According to r2SCAN+rVV10, a film of tetragonal HgCdTe2(001) [zincblende (100)] on tetragonal Ba2ZnN2(101), lattice match 2 has a work of interfacial separation of 0.932 J/m2, a minimum distance across the interface d_min of 2.21 Å and an interface dipole potential of 3.39 eV.
According to r2SCAN+rVV10, a film of SiC(110) [F-43m] on rhombohedral RbHoO2(10-14), lattice match 2 has a work of interfacial separation of 1.42 J/m2, a minimum distance across the interface d_min of 1.67 Å and an interface dipole potential of 3.40 eV.
At the r2SCAN+rVV10 level, a film of hexagonal YSi2(10-10) on γ-Sr2GeSe4(010) (remark: this method failed a lab check: work of separation) shows a work of interfacial separation of 0.41 J/m2.
At the r2SCAN+rVV10 level, a film of α-Ta(110) on monazite-type LaVO4(010) (remark: this method failed a lab check: work of separation) shows a work of interfacial separation of 2.22 J/m2.
At the r2SCAN+rVV10 level, a film of tetragonal BiOI(001) on cubic GaAs(100) shows a work of interfacial separation of 0.34 J/m2 and a minimum distance across the interface d_min of 3.34 Å.
At the r2SCAN+rVV10 level, a film of tetragonal TiH2(101) on trigonal PtSe2(0001) shows a work of interfacial separation of 0.836 J/m2, a minimum distance across the interface d_min of 2.43 Å and a V_CPD of -0.785 eV.
According to r2SCAN+rVV10, a film of body-centered cubic Li(110) on cubic MgAu(110) has a work of interfacial separation of 1.63 J/m2, a minimum distance across the interface d_min of 2.53 Å and a V_CPD of -0.904 eV.
At the r2SCAN+rVV10 level, a film of hexagonal Mg(10-10) on D03 LaMg3(100) shows a work of interfacial separation of 1.55 J/m2, a minimum distance across the interface d_min of 2.88 Å and a V_CPD of 0.426 eV.